Computed values

At the r2SCAN+SOC level, rhombohedral GeSi6C (space group #160) shows a volume of the unit cell (hexagonal axes, 24 atoms) of 435.4 Å³ and a volume per atom of 18.14 Å³.

At the r2SCAN+U level, orthorhombic Li4AgCrCl8 (space group #65) shows a cell volume V of 554.4 Å³, a number of formula units Z of 2 and a volume per atom of 19.80 Å³.

According to r2SCAN+rVV10, triclinic Ga2GeO5 (space group #2) has a unit cell volume of 334.4 Å³ and a number of atoms in the cell of 32.

At the r2SCAN meta-GGA level, CoNiGeSi (space group P21/m) shows a cell volume V (Z = 2) of 99.72 Å³ and a volume per atom of 12.46 Å³.